{"formula": "Ti2Al3Ag3", "sg": "#6", "xc": "DFT-r2SCAN", "remark": "doubtful: the cells may differ in a second way, such as a distortion that only some of them made, so their differences needn't come from the stated change", "unit cell volume (8 atoms) [Å³]": 131.5}
{"formula": "NbRhAs", "sg": "Pnma", "xc": "DFT-r2SCAN", "volume of the unit cell [Å³]": 184.9, "number of atoms in the cell": 12}
{"formula": "FeCo2MnNi4", "sg": "#115", "xc": "RPBE", "cell volume [Å³]": 92.81, "number of formula units Z": 1, "volume per atom [Å³]": 11.60}
{"formula": "K2NaGaP2", "sg": "#72", "xc": "r2SCAN+rVV10", "volume of the conventional unit cell [Å³]": 597.6, "number of formula units Z": 4}
{"formula": "InSiSe3", "sg": "#162", "xc": "r2SCAN+rVV10", "unit cell volume [Å³]": 249.8, "number of atoms in the cell": 10}
{"formula": "B2 LiMg", "sg": "#221", "xc": "DFT-PBE", "unit cell volume (2 atoms) [Å³]": 40.33}
{"formula": "LiFeP", "sg": "#129", "xc": "DFT-r2SCAN", "unit cell volume [Å³]": 83.88, "number of formula units Z": 2}
{"formula": "Sr4SiTeS", "sg": "#24", "xc": "r2SCAN+rVV10", "volume of the conventional unit cell (Z = 4) [Å³]": 875.6}
{"formula": "ZrTe2", "sg": "C2/m", "xc": "vdW-DF3-opt2", "cell volume V (12 atoms) [Å³]": 318.0}
{"formula": "IO2F", "sg": "Cc", "xc": "PET-OMat-S+D3(BJ) (machine-learned potential)", "unit cell volume (16 atoms) [Å³]": 259.1}
{"formula": "Ta2HfN3", "sg": "P-6m2", "xc": "DFT-PBEsol", "cell volume (12 atoms) [Å³]": 131.6, "volume per atom [Å³]": 10.96}
{"formula": "Li2AgPb", "sg": "F-43m", "xc": "DFT (LDA)", "unit cell volume [Å³]": 278.9, "number of atoms in the cell": 16}